Calculated properties

CoNiGa2 [P4/mmm] by OFR2 → unit cell volume (4 atoms) 46.59 Å³, volume per atom 11.65 Å³
tetragonal O₆PbSn₂Sr [I-42m] by DFT (PBEsol) → unit cell volume 267.3 Å³, number of atoms in the cell 20